Computed values

- orthorhombic Pt3Cs2S4 (space group Fmmm): derived from r2SCAN and from the RPA on formation and cohesion (on r2SCAN's orbitals) excess of the RPA's formation energy over the functional's 0.075 eV per atom